Calculations on Tl2IBr [R-3m] with r²SCAN+rVV10 yield a unit cell volume (hexagonal axes) of 465.8 Å³ and a number of atoms in the cell of 12. With MACE-MPA-0+D3(BJ) (machine-learned potential), we obtain for Ca₃PBrI₂ [Pm] a cell volume of 260.2 Å³, a number of formula units Z of 1 and a volume per atom of 37.17 Å³. Calculations on C₂MgN₂Se₂ [P2₁/c] with HSE06+D3(BJ) yield a unit cell volume of 261.9 Å³, a number of atoms in the cell of 14 and a volume per atom of 18.71 Å³. With r²SCAN+rVV10, we obtain for Au₃AsSe₃ [R3c] a cell volume (hexagonal axes, 42 atoms) of 979.0 Å³ and a volume per atom of 23.31 Å³. Calculations on YRhAuAg [Pmmm] with r²SCAN+SOC yield a volume of the conventional unit cell of 72.36 Å³ and a number of formula units Z of 1. With GGA-PBEsol, we obtain for K₂PdSe₁₀ [Pbam] a cell volume (Z = 4) of 1465 Å³ and a volume per atom of 28.17 Å³. Calculations on Sc₆RuPd₅ [Cmmm] with r²SCAN yield a unit cell volume of 421.4 Å³ and a number of formula units Z of 2. With MACE-MPA-0 (machine-learned potential), we obtain for MnP-type ZrTe a volume of the conventional unit cell of 196.1 Å³ and a number of formula units Z of 4. Calculations on 2H-PbI₂ with optB86b-vdW yield a cell volume (Z = 1) of 126.6 Å³. With PET-OMat-S (machine-learned potential), we obtain for La₂CoAg [R3m] a cell volume V (hexagonal axes) of 330.2 Å³ and a number of formula units Z of 3. With r²SCAN, we obtain for CrRh6In5 [Cmmm] a conventional cell volume (Z = 2) of 385.7 Å³ and a volume per atom of 16.07 Å³. Calculations on Sr4Nb3O10 [I4/mmm] with r²SCAN yield a unit cell volume (Z = 2) of 467.5 Å³ and a volume per atom of 13.75 Å³. Calculations on β-MoSi2 [P6222] with PET-OMAD-S (machine-learned potential) yield a volume of the conventional unit cell of 119.0 Å³ and a number of formula units Z of 3. With GGA-PBEsol, we obtain for Mo₂CSi [P6̄m2] a unit cell volume (4 atoms) of 49.12 Å³ and a volume per atom of 12.28 Å³. With PET-OMAD-S (machine-learned potential), we obtain for TaAlB [Cmcm] a unit cell volume (Z = 4) of 147.6 Å³. With HISS, we obtain for Ca₆In₂O [Fm3̄m] a unit-cell volume (Z = 4) of 1005 Å³. Calculations on Na3Fe(PO4)2 [C2/m] with r²SCAN yield a unit cell volume (Z = 2) of 316.1 Å³ and a volume per atom of 11.29 Å³. With GGA-PBE, we obtain for Ni4Zr2Si4Ge [Ibam] a volume of the unit cell (Z = 4) of 616.0 Å³. Calculations on Cs₂PtCl₄ [P4/mmm] with r²SCAN+rVV10 yield a cell volume V (7 atoms) of 248.8 Å³ and a volume per atom of 35.55 Å³. Calculations on Cu2PbTiSe4 [I-4] with GGA-PBE yield a volume of the unit cell of 412.0 Å³ and a number of formula units Z of 2. Calculations on RbGeBr₃ [P2₁2₁2₁] with r²SCAN+rVV10 yield a unit cell volume of 649.8 Å³, a number of formula units Z of 4 and a volume per atom of 32.49 Å³. Calculations on ordered Sc₀.₅In₀.₂₅Al₀.₂₅N [Cm] with AM05 yield a unit cell volume (16 atoms) of 174.7 Å³. With r²SCAN+rVV10, we obtain for Cs₃LiMgSe₂I₂ [I4̄m2] a unit cell volume (18 atoms) of 640.3 Å³. Calculations on ordered Mg₀.₅Zn₀.₅SiSbP [C2] with PET-OMAD-S (machine-learned potential) yield a unit cell volume (16 atoms) of 377.5 Å³. With r²SCAN+rVV10, we obtain for BiZnO₂Cl [P2₁/m] a cell volume (Z = 2) of 177.2 Å³. Calculations on InAl₃AsSb₃ [P3m1] with HSE yield a cell volume V of 232.0 Å³, a number of formula units Z of 1 and a volume per atom of 29.01 Å³. Calculations on wurtzite BP with GGA-PBE yield a volume of the unit cell of 47.12 Å³ and a number of atoms in the cell of 4. With MS2, we obtain for marcasite-type RuSb₂ [Pnnm] a cell volume of 127.0 Å³ and a number of formula units Z of 2. Calculations on orthorhombic Cu₂ZnSiS₄ with GGA-PBE yield a cell volume of 294.2 Å³ and a number of formula units Z of 2. Calculations on CoPd₂Ni₅ [Immm] with PET-OMat-S (machine-learned potential) yield a cell volume (16 atoms) of 194.5 Å³. Calculations on Ga3Al3Sb5P [P3m1] with GGA-PBEsol yield a unit-cell volume (Z = 1) of 333.5 Å³. With SevenNet-0 (machine-learned potential), we obtain for PdNiGeSi [Pmc2₁] a volume of the unit cell of 114.1 Å³ and a number of formula units Z of 2.